Simulation summary

| Crystal | Space group | Method | Result |
|---|---|---|---|
| SrP2O6 | P21/c | r2SCAN meta-GGA | hole effective mass along the c axis 10 mₑ; b-axis hole mass mh,b 21 mₑ |
| CrNi12Si3 | P4/mmm | r2SCAN meta-GGA | shear modulus G 109 GPa; tensile modulus 283 GPa; Poisson ratio (ν) 0.29; volumetric mass density 8.29 g cm⁻³; bulk modulus 229 GPa; universal anisotropy index A^U 0.66 |
| La₂AlTe | Cmcm, #63 | DFT (PBEsol) | lowest Γ-point phonon frequency excluding acoustic modes (imaginary reported as negative) 35.38 cm-1 |
| ordered PbGe₀.₄Sn₀.₆ | Imm2, #44 | LDA (VWN) | N(E) within ~0.2 eV of EF 0.225 states/eV per atom |